DFT results

formula, symmetry, theory, states at the Fermi level [per eV per atom]
LaMgPdSn₂, I4̄m2, r2SCAN, 0.26
Ca₃Cu₂V₃O₁₂, I4₁/acd, r2SCAN+U, 0.23
VFeSi, Pnma, r2SCAN, 0.52
Ca₅Si₃, I4/mcm, r2SCAN, 0.25
ordered Ba₀.₃₇₅Sr₀.₁₂₅Ca₀.₅, I4/mmm, r2SCAN, 1.36
Mn2GaN, C2/m, r2SCAN, 0.42
Y₂Zn₁₆In, R3m, r2SCAN, 0.18
Sr2Ni3, Cmce, r2SCAN, 0.51